First-principles data

## beryllium phosphorus nitride [Fd3̄m, No. 227]
DFT-HSE06 results
net magnetic moment: 0.0 μB per atom

## SrPd₃S₄ [Pm3̄n, No. 223]
DFT-r2SCAN results
net magnetic moment: 0.0 μB per atom

## Hf4TaC5 [R-3m]
DFT-PBEsol results
net magnetic moment: 0.0 μB per atom

## Zr5CoPb3 [P63/mcm]
DFT-r2SCAN results
net magnetic moment: 0.1 μB per atom

## Ir₃PdSi₂ [P4̄m2, No. 115]
DFT-r2SCAN results
net magnetic moment: 0.0 μB per atom

## La₃₂PN₃₁ [Pm3̄m, No. 221]
DFT-r2SCAN results
net magnetic moment: 0.0 μB per atom

## NbCoNiAl [F4̄3m, No. 216], at 3 gigapascals
DFT-HSE06 results
net magnetic moment: 0.6 μB per atom

## Pd4Pt4Bi [I4/mmm]
DFT-r2SCAN results
net magnetic moment: 0.0 μB per atom

## KCu2H3P2O8F2 [C2/m]
DFT-r2SCAN results
net magnetic moment: 0.0 μB per atom

## Ta₅Fe [P4/mmm, No. 123]
mBEEF results
net magnetic moment: 0.1 μB per atom

## Zr₄AuIn₃ [P4/mmm, No. 123]
r2SCAN+rVV10 results
net magnetic moment: 0.0 μB per atom

## Ca₂VO₄Cl [Pbcm, No. 57]
DFT-r2SCAN results
net magnetic moment: 0.0 μB per atom